Computed values

With r2SCAN with HSE06 band edges, we obtain for Cr_{Nb} in Pd₃Nb₂Se₈ (Pbam, orthorhombic) (at the chemical potential limit most favorable to the defect) a defect formation energy ΔHD,q (q = +1, EF = EV) of 0.98 eV, a defect formation energy ΔHD,q (q = 0, EF = EV) of 0.86 eV and a defect formation energy ΔHD,q (q = -1, EF = EV) of 1.71 eV.
With r2SCAN with HSE06 band edges, we obtain for F on Se's site in Cu2CdSiSe3S (Cm) (site 2a at 0.64 0 0.22, in the growth that favours it most) a defect formation energy ΔHD,q (q = +1, EF = EV) of 0.57 eV, a defect formation energy ΔHD,q (q = 0, EF = EV) of 2.17 eV and a defect formation energy ΔHD,q (q = -1, EF = EV) of 3.96 eV.
With r2SCAN+rVV10 with HSE06 band edges, we obtain for Ni_{Mg} in ordered Mg₀.₂₅Hg₀.₇₅Se (P-43m, cubic) (at the chemical potential limit most favorable to the defect) a defect formation energy ΔHD,q (q = +3, EF = EV) of 0.96 eV, a defect formation energy ΔHD,q (q = +2, EF = EV) of 0.49 eV, a defect formation energy ΔHD,q (q = +1, EF = EV) of 0.28 eV, a defect formation energy ΔHD,q (q = 0, EF = EV) of 0.50 eV and a defect formation energy ΔHD,q (q = -1, EF = EV) of 1.70 eV.
With r2SCAN+rVV10 with HSE06 band edges, we obtain for La_{Ca} in Bi₂Ca₂Se₅ (P-3m1, trigonal) (at the chemical potential limit most favorable to the defect) a defect formation energy ΔHD,q (q = +1, EF = EV) of -0.48 eV and a defect formation energy ΔHD,q (q = 0, EF = EV) of 0.95 eV.
Calculations on Li_{Zn} in zinc pyroarsenate (C2/c, monoclinic) (Wyckoff site 8f, x = 0.18, y = 0.31, z = 0.71, optimal growth conditions for forming this defect) with r2SCAN with HSE06 band edges (remark: further charges may be stable) yield a defect formation energy ΔHD,q (q = +1, EF = EV) of 2.20 eV, a defect formation energy ΔHD,q (q = 0, EF = EV) of 1.91 eV and a defect formation energy ΔHD,q (q = -1, EF = EV) of 3.17 eV.
With r2SCAN+rVV10 with HSE06 band edges, we obtain for P_{Sn} in chalcopyrite cadmium tin phosphide (I-42d, tetragonal) (at the chemical potential limit most favorable to the defect) (remark: further charges may be stable) a defect formation energy ΔHD,q (q = +1, EF = EV) of 0.30 eV, a defect formation energy ΔHD,q (q = 0, EF = EV) of 1.50 eV and a defect formation energy ΔHD,q (q = -1, EF = EV) of 3.07 eV.
With r2SCAN with HSE06 band edges, we obtain for C_{O} in tantala (Cm, monoclinic) (Wyckoff position 4b at (0.43, 0.27, 0.38), most favourable chemical potential limit for the defect) a defect formation energy ΔHD,q (q = +4, EF = EV) of -7.07 eV, a defect formation energy ΔHD,q (q = +3, EF = EV) of -3.93 eV, a defect formation energy ΔHD,q (q = +2, EF = EV) of -1.02 eV, a defect formation energy ΔHD,q (q = +1, EF = EV) of 2.62 eV, a defect formation energy ΔHD,q (q = -1, EF = EV) of 7.94 eV and a defect formation energy ΔHD,q (q = -2, EF = EV) of 10.96 eV.
Calculations on S on As's site in monoclinic SiAs (C2/m) (site 4i at 0.04 0 0.32, in the growth that favours it most) with r2SCAN+rVV10 with HSE06 band edges yield a defect formation energy ΔHD,q (q = +1, EF = EV) of 0.40 eV, a defect formation energy ΔHD,q (q = 0, EF = EV) of 1.79 eV and a defect formation energy ΔHD,q (q = -1, EF = EV) of 2.46 eV.